Calculated properties

When Mn on Sc's site in zircon-type ScAsO4 (I41/amd) is calculated with HSE06, the transition level above valence band (+1/0) is 0.80 eV, the transition level below conduction band (+1/0) is 5.20 eV, the transition level above valence band (0/-1) is 2.18 eV, the transition level below conduction band (0/-1) is 3.82 eV, the transition level above valence band (-1/-4) is 5.83 eV and the transition level below conduction band (-1/-4) is 0.17 eV.
We ran HSE06 on La on Hf's site next to Y on Zr's site in HfZrO4 (Pc) (an ordered alloy) (remark: the host may rearrange around La_Hf–Y_Zr(+2); the host may rearrange around La_Hf–Y_Zr(+1)) and found that its transition level above valence band (+2/+1) is 0.42 eV and its transition level below conduction band (+2/+1) is 5.16 eV.
When B on Si's site next to P on Si's site in Si2N2O (Cmc21) is calculated with PBE0 (remark: some electrons of B_Si–P_Si(-4) may be the host's own; B_Si–P_Si(-4) may not be converged; the host may rearrange around B_Si–P_Si(-4)), the transition level above valence band (-2/-4) is 6.92 eV.
We ran HSE06 on Sc on the La site in amorphous La₄₀O₆₀ (at.%) (averaged over sites) (remark: this method failed its lab check; a learned potential made the glass) and found that its transition level above valence band (+1/0) is 0.60 eV and its transition level below conduction band (+1/0) is 4.15 eV.
We ran HSE06 on a K interstitial in KLaTe₂ (R3̄m) and found that its transition level above valence band (+1/0) is 2.14 eV and its transition level below conduction band (+1/0) is 0.06 eV.
When O on the N site in cubic spinel Ge₃N₄ is calculated with HSE06 (remark: further charges may be stable), the transition level above valence band (+1/-1) is 3.38 eV and the transition level below conduction band (+1/-1) is 0.06 eV.
When a P interstitial in wurtzite BP (P6₃mc) is calculated with r2SCAN with HSE06 band edges, the transition level above valence band (+1/0) is 0.75 eV, the transition level below conduction band (+1/0) is 0.96 eV, the transition level above valence band (0/-1) is 0.85 eV and the transition level below conduction band (0/-1) is 0.86 eV.
We ran r2SCAN with HSE06 band edges on B on the Si site in anorthite (CaAl₂Si₂O₈) (P1̄) (2i site at (0.4, 0.76, 0.45)) (remark: further charges may be stable) and found that its transition level above valence band (0/-1) is 2.12 eV and its transition level below conduction band (0/-1) is 4.61 eV.
When an O interstitial in cubic pyrochlore Y₂Ge₂O₇ is calculated with r2SCAN with HSE06 band edges, the transition level above valence band (-1/-2) is 3.60 eV and the transition level below conduction band (-1/-2) is 1.58 eV.
When Nd vacancy in BaNdGaO4 (P212121) is calculated with r2SCAN with HSE06 band edges (remark: 4f levels left out), the transition level above valence band (-2/-3) is 1.79 eV and the transition level below conduction band (-2/-3) is 3.68 eV.
When Ca on Lu's site in Fr3Lu(PO4)2 (P-3m1) is calculated with r2SCAN with HSE06 band edges (remark: further charges may be stable), the transition level above valence band (0/-1) is 1.42 eV and the transition level below conduction band (0/-1) is 4.66 eV.
We ran r2SCAN with HSE06 band edges on Co on Si's site in 2H-SiC (P63mc) and found that its transition level above valence band (+1/0) is 1.25 eV, its transition level below conduction band (+1/0) is 1.92 eV, its transition level above valence band (0/-1) is 1.66 eV, its transition level below conduction band (0/-1) is 1.51 eV, its transition level above valence band (-1/-2) is 2.09 eV and its transition level below conduction band (-1/-2) is 1.07 eV.
We ran HSE06 on an O vacancy in orthorhombic V₂O₅ (Pmmn) (Wyckoff position 4e at (0.25, 0.1, 0.49)) (remark: further charges may be stable) and found that its transition level above valence band (+2/+1) is 1.91 eV and its transition level below conduction band (+2/+1) is 1.36 eV.
When Ba on the Rb site in Rb₂WO₄ (C2/m) (4i site at (0.01, 0, 0.24)) is calculated with r2SCAN with HSE06 band edges (remark: further charges may be stable), the transition level above valence band (+1/0) is 4.46 eV and the transition level below conduction band (+1/0) is 1.71 eV.
We ran r2SCAN with HSE06 band edges on a S interstitial in Li₃BS₃ (Pnma) and found that its transition level above valence band (+2/+1) is 0.38 eV, its transition level below conduction band (+2/+1) is 3.76 eV, its transition level above valence band (+1/0) is 0.49 eV, its transition level below conduction band (+1/0) is 3.64 eV, its transition level above valence band (0/-2) is 2.70 eV and its transition level below conduction band (0/-2) is 1.44 eV.
We ran HSE06 on Sr on Ca's site in Sr2CaWO6 (P21/c) (remark: further charges may be stable) and found that its transition level above valence band (+2/0) is 0.87 eV and its transition level below conduction band (+2/0) is 3.76 eV.
We ran HSE06 on O on the As site in Ca₆Bi₂AsP (P2₁/c) and found that its transition level above valence band (+1/0) is 1.37 eV and its transition level below conduction band (+1/0) is 0.00 eV.
When F on the S site in Ba₄SeS₃ (Cmmm) (Wyckoff position 4e at (0.25, 0.25, 0)) is calculated with r2SCAN+rVV10 with HSE06 band edges (remark: further charges may be stable), the transition level above valence band (+1/0) is 2.96 eV and the transition level below conduction band (+1/0) is 0.04 eV.
When an Al interstitial in Rb₂NaAl₆F₂₁ (C2) is calculated with HSE06 (remark: By its imaginary polar vibration the perfect crystal would distort at 0 K, and these numbers are for the undistorted form), the transition level above valence band (0/-1) is 9.56 eV and the transition level below conduction band (0/-1) is 0.00 eV.
When a Br interstitial in PrOBr (P4/nmm) is calculated with r2SCAN+rVV10 with HSE06 band edges (remark: 4f levels left out), the transition level above valence band (0/-1) is 2.14 eV and the transition level below conduction band (0/-1) is 3.39 eV.
When S on O's site next to Ta on Hf's site in monoclinic HfO2 (P21/c) is calculated with PBE0 (remark: the host may rearrange around S_O–Ta_Hf(+7); S_O–Ta_Hf(+7) may not be converged; S_O–Ta_Hf(+5) may not be converged; the host may rearrange around S_O–Ta_Hf(+5); a level of S_O–Ta_Hf may be missing), the transition level above valence band (+7/+5) is 1.18 eV.
We ran r2SCAN+rVV10 with HSE06 band edges on Ga on Hg's site in HgGa4Sb4Te (R3m) and found that its transition level above valence band (+1/0) is 0.57 eV and its transition level below conduction band (+1/0) is 0.00 eV.
When a Zn interstitial in inverse spinel Zn₂SnO₄ (P4₁22) is calculated with r2SCAN with HSE06 band edges (remark: further charges may be stable), the transition level above valence band (+2/+1) is 3.15 eV, the transition level below conduction band (+2/+1) is 0.11 eV, the transition level above valence band (+1/0) is 3.23 eV and the transition level below conduction band (+1/0) is 0.03 eV.
We ran r2SCAN with HSE06 band edges on a Bi interstitial in Bi₇Nb₃O₁₈ (P1) (remark: further charges may be stable) and found that its transition level above valence band (+3/+1) is 2.76 eV and its transition level below conduction band (+3/+1) is 0.50 eV.
We ran r2SCAN with HSE06 band edges on Mg on the Ta site in trirutile-type MgTa₂O₆ (remark: further charges may be stable) and found that its transition level above valence band (-2/-3) is 0.95 eV and its transition level below conduction band (-2/-3) is 3.45 eV.
When Cd vacancy in CdPtGeO5 (C2/c) is calculated with r2SCAN with HSE06 band edges (remark: further charges may be stable), the transition level above valence band (-1/-2) is 0.93 eV and the transition level below conduction band (-1/-2) is 1.44 eV.
We ran r2SCAN with HSE06 band edges on N on O's site in La2Cu2O2TeS (P4mm) and found that its transition level above valence band (0/-1) is 0.03 eV and its transition level below conduction band (0/-1) is 2.27 eV.
When Mg on the Ga site in Sr₆Y₂Ga₄O₁₅ (C2) (4c lattice site at (0.19, 0.07, 0.76) in reduced coordinates) is calculated with r2SCAN with HSE06 band edges, the transition level above valence band (+2/+1) is 0.81 eV, the transition level below conduction band (+2/+1) is 4.42 eV, the transition level above valence band (+1/0) is 0.82 eV, the transition level below conduction band (+1/0) is 4.41 eV, the transition level above valence band (0/-1) is 1.04 eV and the transition level below conduction band (0/-1) is 4.19 eV.
We ran DD-RSH-CAM on N on the S site in Ag₃SbSe₂S₂ (C2) (remark: further charges may be stable) and found that its transition level above valence band (+1/-1) is 0.44 eV and its transition level below conduction band (+1/-1) is 0.82 eV.
When Ca on the Ba site in Ba₂CaWO₆ (I4/m) is calculated with DD-RSH-CAM (remark: further charges may be stable), the transition level above valence band (+2/0) is 1.73 eV and the transition level below conduction band (+2/0) is 3.85 eV.
We ran r2SCAN with HSE06 band edges on Sc vacancy in wolframite-type ScNbO4 (P2/c) (remark: further charges may be stable) and found that its transition level above valence band (+2/+1) is 1.57 eV, its transition level below conduction band (+2/+1) is 3.56 eV, its transition level above valence band (+1/-3) is 1.60 eV and its transition level below conduction band (+1/-3) is 3.53 eV.
When an interstitial H atom in Pd(IO₃)₂ (Pbca) is calculated with HSE06, the transition level above valence band (+1/-1) is 2.00 eV and the transition level below conduction band (+1/-1) is 0.86 eV.